DFT results

## TlWOCl4 (space group C2/m)
r2SCAN+U+rVV10 results
CB effective mass mn* within the layers: 1.1 mₑ
electron effective mass mn* (density of states): 4.9 mₑ
effective density of states for electrons at room temperature: 2.7e+20 cm⁻³
separation between the lowest conduction band and the next one of the same spin: 0.01 eV
mh*: 1.9 mₑ
in-plane hole mass: 1.8 mₑ

## TiTeSe4 (space group P2/m)
r2SCAN+rVV10 results
CB effective mass mn* within the layers: 0.55 mₑ
electron effective mass mn* (density of states): 3.3 mₑ
effective density of states for electrons at room temperature: 1.5e+20 cm⁻³
energy separation to the next conduction band: 0.00 eV
mh*: 0.20 mₑ
in-plane hole mass: 0.15 mₑ

## CaHI2 (space group C2/m)
r2SCAN+rVV10 results
CB effective mass mn* within the layers: 0.71 mₑ
electron effective mass mn* (density of states): 2.4 mₑ
effective density of states for electrons at room temperature: 9.5e+19 cm⁻³
energy separation to the next conduction band: 0.02 eV
mh*: 1.9 mₑ
in-plane hole mass: 2.4 mₑ

## C12H12NaO12Y (space group C2221)
r2SCAN+rVV10 results
CB effective mass mn* within the layers: 2.4 mₑ
electron effective mass mn* (density of states): 3.1 mₑ
effective density of states for electrons at room temperature: 1.4e+20 cm⁻³
energy separation to the next conduction band: 0.52 eV
mh*: 3.1 mₑ
in-plane hole mass: 2.0 mₑ

## YSbBr6 (space group C2)
r2SCAN+rVV10 results
CB effective mass mn* within the layers: 2.4 mₑ
electron effective mass mn* (density of states): 3.5 mₑ
effective density of states for electrons at room temperature: 1.6e+20 cm⁻³
energy separation to the next conduction band: 0.03 eV
mh*: 2.0 mₑ
in-plane hole mass: 2.1 mₑ

## KY2CuBr8 (space group P-1)
r2SCAN+rVV10 results
CB effective mass mn* within the layers: 1.0 mₑ
electron effective mass mn* (density of states): 5.2 mₑ
effective density of states for electrons at room temperature: 2.9e+20 cm⁻³
energy separation to the next conduction band: 0.45 eV
mh*: 11 mₑ
in-plane hole mass: 13 mₑ

## C12H12CdI2N6 (space group P-1)
r2SCAN+rVV10 results
CB effective mass mn* within the layers: 12 mₑ
electron effective mass mn* (density of states): 6.7 mₑ
effective density of states for electrons at room temperature: 4.4e+20 cm⁻³
energy separation to the next conduction band: 0.66 eV
mh*: 0.83 mₑ
in-plane hole mass: 0.56 mₑ

## VOF3 (space group P1)
r2SCAN+rVV10 results
CB effective mass mn* within the layers: 27 mₑ
electron effective mass mn* (density of states): 16 mₑ
effective density of states for electrons at room temperature: 1.7e+21 cm⁻³
energy separation to the next conduction band: 0.02 eV
mh*: 12 mₑ
in-plane hole mass: 11 mₑ

## KNH2 (space group P21/m)
r2SCAN+rVV10 results
CB effective mass mn* within the layers: 0.45 mₑ
electron effective mass mn* (density of states): 0.45 mₑ
effective density of states for electrons at room temperature: 7.6e+18 cm⁻³
energy separation to the next conduction band: 1.77 eV
mh*: 1.9 mₑ
in-plane hole mass: 1.3 mₑ

## NdBr2Cl (space group Cmcm)
r2SCAN+rVV10 results
CB effective mass mn* within the layers: 1.4 mₑ
electron effective mass mn* (density of states): 1.3 mₑ
effective density of states for electrons at room temperature: 3.6e+19 cm⁻³
energy separation to the next conduction band: 0.20 eV
mh*: 1.3 mₑ
in-plane hole mass: 0.96 mₑ